First-principles data

* half-Heusler RhSbTi (No. 216): PBEsol lowest zone-center optical phonon frequency (negative if imaginary) 208.7 cm⁻¹, directionally averaged linear coefficient of thermal expansion (CTE) at 300 K 7.101 10⁻⁶/K, Grüneisen parameter at 300 K 1.623, heat capacity C$_p$ at 300 K 70.26 J/(mol K), standard entropy at 298.15 K 90.72 J/(mol K)